Computed values

[r2SCAN+rVV10] 1T-HfSe2 [P-3m1], at 600 K: median group speed of heat-carrying modes in the direction of best heat conduction = 2.0 km/s, median relaxation time of heat-carrying phonons along the highest-κ direction = 9.9 ps
[r2SCAN] NbPd6Al [P4/mmm]: color coordinate L* = 84, a* (CIELAB colour) = -5, yellowness (b*) = 1, chroma C* = 5
[BLYP+D3] Ag2Cl6CuP [R3, no. 146]: calculated lowest direct bandgap = 1.606 eV
[r2SCAN] AuGa8Mg2 [P4/mmm, no. 123]: DOS at E_F with SOC = 0.39 per eV per atom
[PET-MAD-S 1.6 (machine-learned potential)] Zn2SnSiSb4 [I-4]: E_form = -0.1 eV atom⁻¹
[r2SCAN] BaGe2O7Zr [C2, no. 5]: shear modulus = 50.5 GPa, E = 131 GPa, Poisson's ratio (μ) = 0.30, crystal density = 5.05 g/cc, hydrostatic bulk modulus = 102 GPa, universal anisotropy factor A_U = 1.9
[HSE06] CuLi3Se6U2 [P-1, no. 2]: calculated VBM–CBM gap = 2.0 eV
[r2SCAN] CoSbTe [Pmn2_1, no. 31]: number of electrons in occupied 3d states per Co atom = 8.0, occupied Co 3d band centre relative to E_F = -2.07 eV, number of electrons in occupied 5s states per Sb atom = 1.7, occupied Sb 5s band centre relative to E_F = -9.64 eV, number of electrons in occupied 5p states per Sb atom = 3.3, occupied Sb 5p band centre relative to E_F = -3.59 eV
[r2SCAN] YbRhAl [Pnma]: number of electrons in occupied 5d states per Yb atom = 1.9, occupied Yb 5d band centre relative to E_F = -2.96 eV, number of electrons in occupied 4f states per Yb atom = 13.6, occupied Yb 4f band centre relative to E_F = -0.35 eV, number of electrons in occupied 4d states per Rh atom = 8.5, occupied Rh 4d band centre relative to E_F = -2.61 eV
[PBEsol] MoCo5 [Cmmm]: density of states N(E) averaged over approximately E_F ± 0.2 eV = 1.322 states/eV per atom, spin polarization ratio near the Fermi energy = -23.07 %, largest local spin magnetic moment μ_spin = 1.068 μ_B
[r2SCAN and HSE06] Ca3Gd4O9 [R3, no. 146] (remark: signs depend on the cell's orientation): piezoelectric constant e11 = 0.08 C/m2, piezoelectric constant e14 = 0.03 C/m2, piezoelectric constant e15 = -0.50 C/m2, piezoelectric constant e22 = -0.38 C/m2, piezoelectric constant e31 = 0.19 C/m2, piezoelectric constant e33 = -0.08 C/m2
[r2SCAN shifted to the HSE06 gap] Cd2F8Pd [C2/m, no. 12]: refractive index n (λ → ∞) = 1.73, high-frequency dielectric constant ε_∞ = 2.98, refractive index n (λ = 589 nm) = 1.77, long-wavelength birefringence = 0.096, double refraction for 589 nm light = 0.107, Abbe number V_d = 25
[r2SCAN] Y2Zr2O7 [C2/m]: hydrostatic bulk modulus = 90.6 GPa
[r2SCAN] Ag4Ca3Mg2 [C2/m, no. 12]: atomic volume = 25 Å³ per atom
[r2SCAN] CaMg4Pd5 [P4/mmm, no. 123]: C_abs/V of a small sphere in water (400–700 nm) = 31 μm²/μm³, C_abs/V of a small sphere in water (700–1350 nm) = 3.7 μm²/μm³
[r2SCAN] MgO4Te [Cmmm, no. 65], at 600 K: κ_L along a in a single 100 nm grain = 8.4 W/mK, phonon thermal conductivity in the b direction inside one 100 nm grain = 3.1 W/mK, phonon thermal conductivity in the c direction inside one 100 nm grain = 16 W/mK